I (space group Cmcm) / rev-vdW-DF2 / formation energy from the elements: -0.01 eV per atom
rock-salt NbC (space group Fm-3m) / DFT (PBE) (remark: doubtful: it includes the strain energy of another functional's geometry) / formation energy from the elements: -0.61 eV per atom; vs measured: formation enthalpy = -140.6 kJ/mol (298.15 K)
Br3Lu (space group P63/mmc) / HSE06+D3 / calculated E_g (direct): 3.73 eV / density: 4.88 g/cm3 / E_compound − E_competing phases: 112 meV atom⁻¹; vs measured: Br3Lu (rhombohedral, R-3): density = 5.17 g/cm³
rock-salt ClK, at 2 GPa / GW (G₀W₀@PBE) / calculated band gap: 8.33 eV; vs measured: ClK (Fm-3m) at ambient pressure: band gap = 8.4 eV (direct)
BaHgO2 (space group R-3m) / DFT (PBEsol) / static dielectric constant κ: 8.4
BaTa2O6 (space group Pbam) / PBEsol, at 300 K with vibrations / atomic volume at 300 K with phonon contributions (PBEsol): 13.83 Å³ per atom
Cu3Ir (space group Pm-3m) / PET-OMAD-S (machine-learned potential) / formation energy from the elements: 0.13 eV per atom
Ge2SbTeTi2 (space group Pmma) / r2SCAN meta-GGA / mean atomic volume: 19.1 Å³ per atom
GaITe (space group P3m1) / r2SCAN+D4 / exfoliation energy: 13.0 meV/Å^2
Sr2LaNbO6 (space group R3) / r2SCANh / calculated E_g (direct): 5.20 eV / density: 5.42 g/cm3 / E_compound − E_competing phases: 25 meV atom⁻¹
AgNi2Sn (space group Fm-3m) / SCAN / mean atomic volume: 14.1 Å³ per atom
ordered Ga0.875Al0.125As (space group Cm) / DFT (PBE) / directional harmonic mean hole mass ⟨1/m_h*⟩⁻¹: 0.056 m_e
CoIrNi5 (space group Cm), double counting: fixed, kelvin: 600 / PBEsol+DMFT at 600 K with a fixed double counting, paramagnetic / calculated paramagnetic-phase band gap from dynamical mean-field theory: 0.0 eV / DFT+DMFT mass enhancement factor: 1.9 / electronic specific heat coefficient γ per formula unit from dynamical mean-field theory: 63.9 mJ/(mol K²) / maximum persistent local magnetic moment along one axis in the paramagnetic state (DMFT): 1.0 μ_B / maximum instantaneous local moment along a single axis (DMFT): 1.67 μ_B
Co3CrKS5 (space group R3m) / r2SCAN meta-GGA / density: 3.76 g/cm3 / E_compound − E_competing phases: 20 meV atom⁻¹ / atomization energy per atom: 4.12 eV per atom
Fe3Rh (space group P4/mmm) / r2SCAN meta-GGA / mean atomic volume: 12.6 Å³ per atom
BaS3 (space group P-421m) / r2SCAN+rVV10 with independent particles and HSE06's gap, where absorption reaches 1 per μm / absorption onset (α = 1 μm⁻¹): 2.61 eV
Cs2Fe3NaO6 (space group C2) / r2SCAN meta-GGA / magnetic moment: 0.00 Bohr magnetons per atom
ClGeH6N (space group P-1) / r2SCAN+rVV10 / density: 2.12 g/cm3 / E_compound − E_competing phases: 60 meV atom⁻¹ / atomization energy per atom: 3.10 eV per atom
Co8Ge3InMn4 (space group Pm-3m) / r2SCAN meta-GGA / density: 8.94 g/cm3 / atomization energy per atom: 4.24 eV per atom / electronic DOS g(E_F): 0.41 per eV per atom
K2LiInAs2 (space group Ibam) / HSEsol / calculated band gap: 1.49 eV
Al2In (space group I4/mmm), at 4 GPa / DFT (PBE) / frequency of the lowest Γ-point optical mode (negative values denote imaginary frequencies): 66.36 cm^-1
ordered AlSb0.5As0.5 (space group P-4m2), superlattice with 2/2 periodicity / mBJ / directional harmonic mean hole mass ⟨1/m_h*⟩⁻¹: 0.263 m_e
ordered Hf0.5Zr0.5Al (space group R3m) / r2SCAN meta-GGA / density: 7.14 g/cm3 / E_compound − E_competing phases: 5 meV atom⁻¹ / atomization energy per atom: 5.32 eV per atom / electronic DOS g(E_F): 0.34 per eV per atom
AuS2Tl (space group Cmcm) / r2SCAN meta-GGA / mean atomic volume: 30.3 Å³ per atom